Simulation summary

r2SCAN gives the (20-21) facet of TaTi3O3N [P-62m, hexagonal] a vacuum work function of 3.62 eV.

r2SCAN gives the (10-10) facet of Nb4MnS8 [P6_3/mmc, hexagonal] (half a layer of Nb termination above 2 S) a vacuum work function of 4.16 eV.

r2SCAN predicts that the (001) facet of Zn2GeAs3 [Cc, monoclinic] (Zn2Ge termination above 3 As) has a vacuum work function of 3.85 eV.

r2SCAN gives the (131) surface of Mn2Rh [Cmcm] a vacuum work function of 4.58 eV.